Simulation summary

Q: What does the Bethe-Salpeter equation (on r2SCAN's bands) give for Cs2UO2(NO3)4 in P21/c?
A: The BSE binding energy of the lowest singlet exciton is 2.274 eV, the energy of the lowest singlet exciton relative to the lowest triplet is 678.1 meV, the lowest bright exciton oscillator strength for optimally polarised light is 0.5 per nm³, the total oscillator strength f_tot of the first bright exciton is 0.15 per nm³, the energy of the first non-dark singlet exciton relative to the lowest singlet is 163 meV and the E(first bright exciton) − E(S_1) is 453 meV.